First-principles data

At the DFT-r2SCAN level, Ni7Te4 (space group P-4m2) shows a unit-cell volume of 172.5 Å³, a number of formula units Z of 1 and a volume per atom of 15.68 Å³. According to DFT-PBEsol, GaAlSb2 (space group R3m) has a unit-cell volume (hexagonal axes) of 347.5 Å³ and a number of atoms in the cell of 12. According to DFT-r2SCAN, YLuO3 (space group R-3c) has a unit-cell volume (hexagonal axes, 30 atoms) of 417.8 Å³ and a volume per atom of 13.93 Å³. At the DFT-PBE level, CoSi (space group F-43m) shows a unit-cell volume of 133.0 Å³, a number of atoms in the cell of 8 and a volume per atom of 16.62 Å³. According to r2SCAN+rVV10, Y6Sb5Se (space group C2/m) has a unit-cell volume of 686.2 Å³ and a number of atoms in the cell of 24. At the DFT-r2SCAN level, hexagonal Ho2O3 (remark: not the ground state; doubtful: the cell isn't fully relaxed) shows a unit-cell volume (5 atoms) of 67.00 Å³ and a volume per atom of 13.40 Å³. At the PET-OMat-S (machine-learned potential) level, BaSrNi2Pb6 (space group Amm2) shows a unit-cell volume of 570.5 Å³ and a number of formula units Z of 2. At the r2SCAN0 level, KH (space group Fm-3m) shows a unit-cell volume of 180.2 Å³ and a number of formula units Z of 4. According to DFT-r2SCAN, cubic perovskite SrTiO3 has a unit-cell volume of 59.97 Å³, a number of atoms in the cell of 5 and a volume per atom of 11.99 Å³. At the r2SCAN+D3(BJ) level, Zr2I2BrCl (space group P1) shows a unit-cell volume of 350.8 Å³ and a number of formula units Z of 2. At the r2SCAN+D3(BJ) level, In4Se3S (space group Pm) shows a unit-cell volume of 230.4 Å³ and a number of formula units Z of 1. At the MACE-MPA-0 (machine-learned potential) level, NiMgGe (space group P4/nmm) shows a unit-cell volume (6 atoms) of 96.36 Å³.